Simulation summary

r²SCAN run on Be3P2 (P42/nmc), at 300 K finished: κL = 18 W/m·K, monoisotopic lattice thermal conductivity = 18 W/m·K, lattice thermal conductivity at a grain size of 100 nm = 11 W/m·K, lattice component of thermal diffusivity = 7.5 mm²/s, ρc_v = 2.37 MJ/(m³ K), heat-capacity-weighted phonon–phonon linewidth in per cent of frequency = 1.1